monoclinic Pt4TeSe3 in No. 8 (spin-orbit: if heavy) was studied in the bands' velocities (r2SCAN, with PBEsol's spin-orbit correction), where its r2SCAN plasma energy including any spin-orbit correction equals 4.43 eV.
rhombohedral Cr3Re2C4 in No. 160 (spin-orbit: if heavy) was studied in the bands' velocities (r2SCAN, with PBEsol's spin-orbit correction), where its r2SCAN plasma energy including any spin-orbit correction equals 3.80 eV.
Within the bands' velocities (r2SCAN, with PBEsol's spin-orbit correction), orthorhombic Cu3SI2 in No. 44 is found to have a r2SCAN plasma energy including any spin-orbit correction of 2.46 eV.
orthorhombic ReTcB4 in No. 51 was studied in the bands' velocities (r2SCAN, with PBEsol's spin-orbit correction), where its r2SCAN plasma energy including any spin-orbit correction equals 5.61 eV.